First-principles data

La2Pt3AuGa4 in #115 was studied in r2SCAN, where its ΔEf equals -1.00 eV atom⁻¹.
dizirconium carbide (Zr2C) in #166 was studied in r2SCAN, where its ΔEf equals -0.72 eV atom⁻¹.
V3Mo4 in #148 was studied in r2SCAN, where its ΔEf equals -0.13 eV atom⁻¹.
Within r²SCAN+rVV10, Ba2ZnUTe5 in #36 is found to have a ΔEf of -1.40 eV atom⁻¹.
Within PBEsol, LaPtGe in #109 is found to have a ΔEf of -1.09 eV atom⁻¹.
Within PBEsol, MgFe4Rh5 in P4/mmm is found to have a ΔEf of -0.08 eV atom⁻¹.
Si6O7Cl10 in P21/m was studied in r²SCAN+rVV10, where its ΔEf equals -2.19 eV atom⁻¹.
HfSi5C6 in #146 was studied in LAK (remark: doubtful: it includes the strain energy of another functional's geometry), where its ΔEf equals -0.21 eV atom⁻¹.
Within PET-MAD-S 1.6 (machine-learned potential), Ga2BiSb in #115 (P-4m2 ordered phase, 17% dissimilar pairs) is found to have a ΔEf of -0.13 eV atom⁻¹.
Li2CdSiS3Te in #8 was studied in PET-MAD-S 1.6 (machine-learned potential), where its ΔEf equals -1.01 eV atom⁻¹.
MgZr3N4 in #221 was studied in PBEsol, where its ΔEf equals -1.75 eV atom⁻¹.
Ta2Ti2CN3 in #6 was studied in HSE06 (remark: doubtful: it includes the strain energy of another functional's geometry), where its ΔEf equals -1.13 eV atom⁻¹.
Within PET-OMat-S (machine-learned potential), BaSrSc2Te6 in #8 is found to have a ΔEf of -1.24 eV atom⁻¹.
Within r2SCAN, NaSrTiTaN4 in P4/nmm is found to have a ΔEf of -1.30 eV atom⁻¹.
Within r2SCAN, Ca3Au4In2Ga2 in #164 is found to have a ΔEf of -0.66 eV atom⁻¹.
As measured, Cr2O3 (R-3c) has a formation enthalpy of -272.4 kcal/mol (eskolaite, 298 K). Within revPBE, alpha-chromic oxide is found to have a ΔEf of -1.85 eV atom⁻¹.
Within r2SCAN, Mg6Ge2Si in #189 is found to have a ΔEf of -0.21 eV atom⁻¹.
Nb2SnS6 in #12 was studied in r²SCAN+rVV10, where its ΔEf equals -1.00 eV atom⁻¹.
Within r2SCAN, ZrAgInAl in #47 is found to have a ΔEf of -0.33 eV atom⁻¹.
InSn3Sb in C2/m was studied in r²SCAN+rVV10, where its ΔEf equals -0.02 eV atom⁻¹.
Within r2SCAN, SrZn4Ga3 in #123 is found to have a ΔEf of -0.26 eV atom⁻¹.
Tl4CdI6 in P4/mnc was studied in r²SCAN+rVV10, corrected for spin-orbit coupling, where its ΔEf equals -0.67 eV atom⁻¹.
Pt7Sb in Fm-3m was studied in LDA (remark: doubtful: it includes the strain energy of another functional's geometry), where its ΔEf equals -0.07 eV atom⁻¹.
Co2AlSi2 in #164 was studied in r²SCAN+rVV10, where its ΔEf equals -0.47 eV atom⁻¹.
Within r2SCAN, Sr2Cu4GaSi3 in #115 is found to have a ΔEf of -0.33 eV atom⁻¹.
In3AlAs4 in P-43m was studied in PET-OMat-S+D3(BJ) (machine-learned potential), where its ΔEf equals -0.22 eV atom⁻¹.
Within AM05, Cr5Ge in #65 (remark: doubtful: it includes the strain energy of another functional's geometry) is found to have a ΔEf of -0.06 eV atom⁻¹.
Within r2SCAN, La6SnGe in #123 is found to have a ΔEf of -0.50 eV atom⁻¹.
Y2TeS in #194 was studied in HSE06, where its ΔEf equals -1.93 eV atom⁻¹.
TiTa in #129 was studied in r2SCAN, where its ΔEf equals 0.07 eV atom⁻¹.
Li2SnTeO6 in Pnn2 was studied in HSE06+D3, where its ΔEf equals -1.71 eV atom⁻¹.
Ni3AgCu2Al8 in #6 was studied in r2SCAN (remark: doubtful: it includes the strain energy of another functional's geometry), where its ΔEf equals -0.20 eV atom⁻¹.